Simulation summary

r²SCAN+U gives Ba1 F6 Mn1 (R-3) a B/G ratio of 2.81, a longitudinal speed of sound of 2.87 km s⁻¹, a transverse speed of sound of 1.41 km s⁻¹, a vm of 1.58 km s⁻¹, a θD of 193 K and a minimum lattice thermal conductivity κ_min of 0.53 W/mK.
r²SCAN+rVV10 and r²SCAN gives ReO2F3 (P21/c) a hole polaron coupling constant (Froehlich alpha) of 11.8 and a mean energy of the longitudinal polar phonons of 44 meV.
r²SCAN+U predicts that Fe1 Ni1 O3 (R3) (600 K) has an intragranular κ_lat along the a axis (grain size 100 nm) of 4.3 W/mK, an intragranular κ_lat along the b axis (grain size 100 nm) of 4.3 W/mK and a κL along c in a single 100 nm grain of 4.0 W/mK.
r²SCAN and r²SCAN+rVV10 gives Ga4 Ge1 Sb2 Te1 (I-42m) a largest ωLO among the polar modes of 278 cm⁻¹.